DFT results

Calculations on a (100)-oriented film of Na₃H₂I (film thickness ~9 Å, plane indexed on the ordered lattice, Rb replacing the outermost Na atoms) with DFT-PBEsol yield a calculated direct band gap of 2.906 eV.

Calculations on Ga₃In₃Sb₄As₂ (space group P3m1) with r2SCAN0 yield a calculated direct band gap of 0.515 eV.